First-principles data

Task: estimate the DFT-HSE06 result for a (102)-oriented surface of monoclinic PbS3 [P2_1/m] (top layer Pb (out of PbS), then S (out of PbS) and S, from the bulk band edges).
Answer: CBM depth below vacuum 4.01 eV

Task: estimate the DFT-HSE06 result for a (110)-oriented surface of tetragonal Bi2PdFeZr2 [I-42d] (top layer Bi2PdFeZr2, then Bi2PdFeZr2, from the bulk band edges).
Answer: CBM depth below vacuum 3.13 eV

Task: estimate the DFT-HSE06 result for a (100)-oriented surface of rutile-type manganese(II) fluoride (top layer F, then Mn, from the bulk band edges).
Answer: CBM depth below vacuum 3.00 eV

Q: What does r2SCAN+U give for the (100) surface of ZnNiP4O12 [C2/c] (ending in O over PO, from the bulk band edges)?
A: The CBM depth below vacuum is 4.16 eV.

Q: What does HSE12 give for a nanosheet of TeSe2?
A: The CBM depth below vacuum is 5.04 eV.

Q: What does r2SCAN+rVV10 give for a (10-11)-oriented surface of rhombohedral NbCu3Te3Se [R3m] (top layer half a layer of Cu, then 2 Te, from the bulk band edges)?
A: The CBM depth below vacuum is 3.33 eV.